Computed values

K2CeBiS4 in P2/m
functional: r²SCAN+rVV10
m_e*: 0.51 m_0

Se in Cc
functional: r²SCAN+rVV10
m_e*: 0.66 m_0

WAcO₄ in C2/c
functional: r²SCAN+U
m_e*: 1.50 m_0

Li4FeAsO6 in C2
functional: r²SCAN+U
m_e*: 9.40 m_0

TiSHCl in R3m
functional: mBJ
m_e*: 2.59 m_0

AuAgBaTe₂ in Cmme
functional: r²SCAN+rVV10
m_e*: 0.29 m_0

MoW₂S₆ in P6̄m2
functional: r²SCAN+rVV10
m_e*: 0.72 m_0

Nb₃SeI₃Br₃Cl in P3m1
functional: r²SCAN+rVV10
m_e*: 2.30 m_0

NpPaO₄ in R3̄m
functional: DFT (r2SCAN)
m_e*: 3.30 m_0

NaK₂SbSe₄ in I4̄2m
functional: r²SCAN+rVV10
m_e*: 0.70 m_0

Na2ZrCl6 in I4/m
functional: r²SCAN+D3(BJ)-ATM
remark: doubtful
m_e*: 2.41 m_0

Ag3US4 in P2/c
functional: DFT (r2SCAN)
m_e*: 9.80 m_0

BiPm₂Na₃Se₆ in C2/m
functional: r²SCAN+rVV10
m_e*: 0.74 m_0

C₁₄H₉Cu₂N₅S₂ in P2₁
functional: r²SCAN+rVV10
m_e*: 4.30 m_0

BiAlGaSb in Cc
functional: r²SCAN+rVV10
m_e*: 0.02 m_0

Cd₂MgCs₂Se₄ in C2/m
functional: r²SCAN+rVV10
m_e*: 0.24 m_0